DFT results

ZnNiPtO₄ (Imma) was studied in r²SCAN+U and HSE06, where its ε∞ equals 4.96, its ionic dielectric constant equals 4.14, its real part of the refractive index equals 2.23, its birefringence equals 0.304, its reflectance R (hν < Eg) equals 0.145 and its electronic polarizability equals 10.4 Å³ per formula unit. Within HSE06, Rb₃Y₂ScO₆ (C2/m) is found to have a theoretical lowest direct bandgap of 5.14 eV and a theoretical electronic band gap Eg with SOC included of 5.03 eV. Within r2SCAN, LiSrBS₃ (Pnma) is found to have a STH level depth of 1.63 eV and a self-trapped hole (STH) binding energy of 0.57 eV. KCu₄S₃ (P4/mmm) was studied in r2SCAN, where its average volume per atom equals 17.3 Å3/atom. Within r²SCAN + spin-orbit coupling, V₄Mn₅Si (P4/mmm) is found to have a magnetocrystalline anisotropy K of -0.42 MJ/m³, a MCA energy of -0.039 meV per magnetic atom and a spin magnetisation of 0.37 T. Within r2SCAN, monoclinic BaIrO₃ (C2/m) is found to have an imaginary part of the interband dielectric function at 3 eV of 1.9 and an imaginary part of the interband dielectric function at 5 eV of 4.4. Nb₈Si (P4bm) was studied in r2SCAN, where its net magnetization equals 0.00 μB/atom. Within r2SCAN, SrCu₃Pd₄O₁₂ (Im3̄) is found to have a B0 of 205 GPa.